Calculated properties

trigonal InBP2 (P3m1) was studied in PBEsol, where its cell volume V equals 70.86 Å³, its number of atoms in the cell equals 4 and its volume per atom equals 17.71 Å³.